Computed values

r2SCAN meta-GGA gives B2 TmIr an intraband plasma frequency of 4.25 eV, a root-mean-square Fermi velocity of 5.91 ×10⁵ m/s, a product of resistivity and mean free path of 18.1 ×10⁻¹⁶ Ω m² and a transport spin polarization Pt of 6 %. r2SCAN meta-GGA gives La4 Mg1 (space group I4/m, No. 87) an intraband plasma frequency of 3.42 eV, a root-mean-square Fermi velocity of 3.57 ×10⁵ m/s, a product of resistivity and mean free path of 15.7 ×10⁻¹⁶ Ω m², a ħω_p,min of 3.24 eV, an ωp,max of 3.76 eV and a product of resistivity and electron mean free path along the most favourable axis of 13.1 ×10⁻¹⁶ Ω m². r2SCAN meta-GGA gives Ba1 Ca1 Ga4 (space group Imm2, No. 44) an intraband plasma frequency of 2.49 eV, a root-mean-square Fermi velocity of 5.63 ×10⁵ m/s, a product of resistivity and mean free path of 47.8 ×10⁻¹⁶ Ω m², a ħω_p,min of 2.21 eV, an ωp,max of 2.96 eV and a product of resistivity and electron mean free path along the most favourable axis of 35.9 ×10⁻¹⁶ Ω m². r2SCAN meta-GGA gives Ag1 As3 Ba2 Pt4 (space group P-4m2, No. 115) an intraband plasma frequency of 3.94 eV, a root-mean-square Fermi velocity of 5.36 ×10⁵ m/s, a product of resistivity and mean free path of 17.4 ×10⁻¹⁶ Ω m², a ħω_p,min of 3.13 eV, an ωp,max of 4.29 eV and a product of resistivity and electron mean free path along the most favourable axis of 14.6 ×10⁻¹⁶ Ω m².